Computed values

When RhMgCuF₆ (space group No. 102) is calculated with r2SCAN meta-GGA, the average atomic basin volume of copper from Bader analysis is 10.5 Å^3, the average atomic basin volume of magnesium from Bader analysis is 4.7 Å^3, the average atomic basin volume of rhodium from Bader analysis is 12.8 Å^3 and the average atomic basin volume of fluorine from Bader analysis is 13.1 Å^3.
When SI₂O₆ (space group No. 15) is calculated with r²SCAN+rVV10, the average atomic basin volume of sulfur from Bader analysis is 3.5 Å^3, the average atomic basin volume of iodine from Bader analysis is 23.9 Å^3 and the average atomic basin volume of oxygen from Bader analysis is 15.3 Å^3.